Calculated properties

Task: estimate the r²SCAN result for trigonal Sr2ZnH6 (space group No. 164).
Answer: cell volume 102.6 Å³ and number of atoms in the cell 9

Task: estimate the HSEsol result for monoclinic TlSbP2S6 (space group No. 4).
Answer: cell volume (Z = 2) 483.4 Å³